When CaYO2(NO2) (Cm) is calculated with HSE, the energy of formation is -2.21 eV/atom.